Calculated properties

* orthorhombic NaBeB4 (space group Cmcm, No. 63), (010) surface: r2SCAN+rVV10 surface energy 1.18 J/m2
* Cd2SnSiP4 (space group I-4), Tm on Sn's site: a hydrogen-like model (on r2SCAN's band mass) (remark: a hydrogen-like estimate) defect's acceptor level, above the valence-band top 0.03 eV, defect's deepest level, from the nearer band edge 0.03 eV
* rhombohedral Sm6MoO12 (space group R-3, No. 148), (0001) surface: HSE06, as a correction to r2SCAN+rVV10 (remark: 4f levels left out) surface ionisation energy by HSE06 6.70 eV, surface electron affinity by HSE06 3.23 eV
* triclinic C30H46 (space group P-1, No. 2): r2SCAN+rVV10 electron mass (along a) 5.5 m_e
* MgGaAlTe2Se2 (space group P1), at 300 K: r2SCAN+rVV10 frequency below which heat is carried in 100 nm grains (50%) 44 cm-1, frequency below which heat is carried in 100 nm grains (90%) 89 cm-1
* tetragonal Ti2PdSi2 (space group P4/mbm, No. 127): DFT (LDA) density of states within about 0.2 eV of the Fermi level 0.533 states/eV per atom
* cubic Cs2LiAmI6 (space group Fm-3m, No. 225): r2SCAN+rVV10 shifted to the HSE06 gap refractive index at long wavelengths 1.99, electronic permittivity 3.94, refractive index at 589 nm 1.88, onset of direct absorption at 1 per μm 1.68 eV, calculated onset above band gap 0.10 eV, onset of direct absorption at 10 per μm 1.94 eV
* tetragonal NbMnAl2 (space group P4/mmm, No. 123): DFT-r2SCAN interband ε2 (0.5 eV) 52, interband ε2 (0.75 eV) 43, interband ε2 (1 eV) 39, interband ε2 (1.25 eV) 30, interband ε2 (1.5 eV) 24, interband ε2 (2 eV) 20
* tetragonal AgAlSiSe4 (space group I-4, No. 82), uniaxial ε_[001] = +2%, ε_⊥ = 0: DFT-r2SCAN lowest optical phonon at the zone centre (negative if imaginary) 50.56 cm⁻¹, mean electronic relative permittivity 6.152, long-wavelength refractive index (mean over directions) 2.480, birefringence (extraordinary less ordinary index) -0.031
* tetragonal Nb6FeRu (space group I4/mmm, No. 139): DFT-r2SCAN field gradient Vzz (Fe) -4.28 ×10²¹ V/m², field gradient's asymmetry (Fe) 0.00, field gradient Vzz (Ru) -7.85 ×10²¹ V/m², field gradient's asymmetry (Ru) 0.00, quadrupole coupling size (Ru) 87.4 MHz, highest NQR line (Ru) 26.2 MHz
* Li3PO4(110) (lithiophosphate type)–Cd(0001) interface: r2SCAN+rVV10 (remark: this method failed a lab check: a work of adhesion's change between two substrates) work of separation 0.31 J/m², work of adhesion (at most twice the metal's surface energy) 0.31 J/m², contact angle 109 degrees
* tetragonal ScMgRh5P2 (space group P4/mmm, No. 123): DFT-r2SCAN bulk modulus 181 GPa